Computed values

At the PET-MAD-S 1.6 (machine-learned potential) level, PbFBr (space group P4/nmm) shows a unit cell volume of 135.0 Å³, a number of formula units Z of 2 and a volume per atom of 22.50 Å³.
At the HSE06 level, BaCa₃Si₈ (space group R32) shows a volume of the conventional unit cell (hexagonal axes) of 807.5 Å³, a number of formula units Z of 3 and a volume per atom of 22.43 Å³.
At the PBEsol level, Ta2N (space group P-3m1) shows a conventional cell volume of 39.56 Å³ and a number of atoms in the cell of 3.
At the r²SCAN level, farringtonite-type MgCo₂(PO₄)₂ shows a unit cell volume of 317.7 Å³ and a number of atoms in the cell of 26.
According to MACE-MPA-0 (machine-learned potential), Mo (space group Im-3m) has a conventional cell volume (2 atoms) of 31.29 Å³.
At the r²SCAN level, In3BP4 (space group Pmm2) shows a cell volume of 172.8 Å³, a number of atoms in the cell of 8 and a volume per atom of 21.60 Å³.
At the r²SCAN level, Mg₂AlO₂(BO₃) (space group P2/m) shows a unit-cell volume (Z = 2) of 165.4 Å³ and a volume per atom of 9.190 Å³.
According to r²SCAN, Ba₃ScAlO₆ (space group Cmmm) has a cell volume V of 691.4 Å³ and a number of formula units Z of 4.
At the MACE-MPA-0 (machine-learned potential) level, VSi₂ (space group I4/mmm) shows a volume of the unit cell of 76.05 Å³ and a number of atoms in the cell of 6.
According to r²SCAN, RuMo₂Se₄ (space group P1) has a conventional cell volume of 304.2 Å³ and a number of formula units Z of 2.
At the PET-OMat-S (machine-learned potential) level, Ge₂Bi₂Te₅ (space group Cm) shows a cell volume (18 atoms) of 615.2 Å³ and a volume per atom of 34.18 Å³.
At the LDA level, PtPdSe₂S₂ (space group P2₁) (remark: doubtful: it relaxed to a cell whose proportions differ from the given one's by over 8%) shows a unit-cell volume of 226.2 Å³, a number of formula units Z of 2 and a volume per atom of 18.85 Å³.
At the MACE-MPA-0 (machine-learned potential) level, Hf₂Nb₂CN₂ (space group Imm2) shows a unit cell volume of 180.2 Å³ and a number of formula units Z of 2.
At the r2SCAN+rVV10 level, TiSn2O4 (space group Pbam) shows a cell volume V of 422.2 Å³, a number of atoms in the cell of 28 and a volume per atom of 15.08 Å³.
At the HSE06 level, CoAl₂ (space group P6̄2m) shows a unit-cell volume of 114.1 Å³ and a number of atoms in the cell of 9.
According to PBEsol, LaCu2GaGe (space group P4/nmm) has a volume of the unit cell of 176.0 Å³ and a number of atoms in the cell of 10.
At the r²SCAN level, Pd₂AgSb₂ (space group C2/m) shows a volume of the unit cell (10 atoms) of 203.9 Å³.
At the WC level, NaBC (space group P6₃/mmc) shows a cell volume of 56.88 Å³, a number of atoms in the cell of 6 and a volume per atom of 9.479 Å³.
According to r2SCAN+D3(BJ), Hf₃ZrS₅Se₃ (space group Pm) has a unit-cell volume of 281.6 Å³ and a number of formula units Z of 1.
At the PET-OMat-S (machine-learned potential) level, SnO₂ (space group P6₄22) shows a unit cell volume of 208.4 Å³ and a number of atoms in the cell of 9.
According to r²SCAN, Ti₄C (space group C2/m) has a unit-cell volume of 150.8 Å³ and a number of atoms in the cell of 10.
At the r2SCAN+rVV10 level, Cs₂Cu₂CrTe₄ (space group C2/m) shows a unit-cell volume of 534.4 Å³ and a number of formula units Z of 2.
At the PBEsol level, Fe₃Ni₂ (space group C2/m) shows a cell volume V of 108.9 Å³ and a number of atoms in the cell of 10.
According to HSE06, aktashite (Cu₆Hg₃As₄S₁₂) has a volume of the unit cell (hexagonal axes) of 1558 Å³, a number of atoms in the cell of 75 and a volume per atom of 20.78 Å³.
At the r2SCANh level, BaMg2Bi2 (space group P-3m1) shows a cell volume V (5 atoms) of 170.9 Å³.
According to LDA, rock-salt SrTe (space group Fm-3m) has a unit-cell volume (8 atoms) of 279.8 Å³.
According to PET-OMat-S (machine-learned potential), CdZn₂STeSe (space group I2₁2₁2₁) has a unit cell volume of 564.9 Å³ and a number of atoms in the cell of 24.
According to PBEsol, MgHgSe₂ (space group P3m1) has a unit cell volume of 110.4 Å³, a number of formula units Z of 1 and a volume per atom of 27.59 Å³.
At the PET-MAD-S 1.6+D3(BJ) (machine-learned potential) level, YTaO₄ (space group P2₁) shows a cell volume V of 141.3 Å³, a number of formula units Z of 2 and a volume per atom of 11.78 Å³.
According to PET-MAD-S 1.6 (machine-learned potential), In2Ga2P3Sb (space group Amm2) has a cell volume of 399.2 Å³, a number of atoms in the cell of 16 and a volume per atom of 24.95 Å³.
At the PBE level, VCoCuAl (space group P4mm) shows a unit-cell volume (Z = 1) of 49.53 Å³.
According to r²SCAN, Ba₃Pt₇Ag₂ (space group R3̄m) has a unit cell volume (hexagonal axes, Z = 3) of 747.7 Å³.